Calculations on MnTi4 (P213) with r2SCAN meta-GGA yield a M_tot per f.u. of 0.11 μB.

With r2SCAN meta-GGA, we obtain for Al2ZnNi5 (Cmmm) a M_tot per f.u. of 0.00 μB.

With r2SCAN meta-GGA, we obtain for Al3Rh2Ti (P4/mmm) a M_tot per f.u. of 0.00 μB.

Calculations on Ti4In5Al (P4/m) with r2SCAN meta-GGA yield a M_tot per f.u. of 0.00 μB.

With r2SCAN meta-GGA, we obtain for Rh2HoP2 (P4/nmm) (remark: 4f moments left out) a M_tot per f.u. of 0.00 μB.

With HSE06 hybrid DFT, we obtain for CaZn2Ti2Ta2O12 (P-1) a M_tot per f.u. of 0.00 μB.

Calculations on NbBiO4 (Cmc21) with HSE06 hybrid DFT yield a M_tot per f.u. of 0.00 μB.

Calculations on Ta2ZnO6 (R3) with DFT (PBEsol) yield a M_tot per f.u. of 0.00 μB.

With r2SCAN meta-GGA, we obtain for Fe9WVTi (R3m) (remark: doubtful; another spin order may be lower) a M_tot per f.u. of 14.68 μB.

With r2SCAN meta-GGA, we obtain for CoPO4 (Pnma) a M_tot per f.u. of 0.00 μB.

Calculations on IrAgF8 (P4/nmm) with DFT (PBE) yield a M_tot per f.u. of 0.00 μB.

Calculations on Nb2SiTe4 (P21/c) with r2SCAN+rVV10 yield a M_tot per f.u. of 0.00 μB.

With DFT (PBEsol), we obtain for NiScLaO4 (I4mm) a M_tot per f.u. of 0.44 μB.

With PBEsol+SOC, we obtain for Pt2Mn (Immm) (remark: not the ground state) a M_tot per f.u. of 3.62 μB.

With r2SCAN+rVV10, we obtain for HgCu2GeTe3S (Cm) a M_tot per f.u. of 0.00 μB.

Calculations on Sc8C5 (C2/m) with r2SCAN+rVV10 yield a M_tot per f.u. of 0.00 μB.

Calculations on Ni2NbSn (Fm-3m) with r2SCAN meta-GGA yield a M_tot per f.u. of 0.00 μB.

Calculations on CuCr4VS8 (Cm) with r2SCAN meta-GGA yield a M_tot per f.u. of 0.00 μB.

Calculations on PaRbTe2Cl (P21/m) with r2SCAN+rVV10 yield a M_tot per f.u. of 0.00 μB.

With optB86b-vdW, we obtain for BiPbBaSb (Pmmm) a M_tot per f.u. of 0.00 μB.

With r2SCAN+U, we obtain for FeCsO4 (Pnma) a M_tot per f.u. of 1.00 μB.

With DFT-LDA, we obtain for L10 NiPd (P4/mmm) a M_tot per f.u. of 1.05 μB.

With DFT (PBE), we obtain for L12 FePt3 (Pm-3m) (remark: not the ground state) a M_tot per f.u. of 4.20 μB.

With r2SCAN meta-GGA, we obtain for Fe5C2 (C2/c) a M_tot per f.u. of 11.36 μB.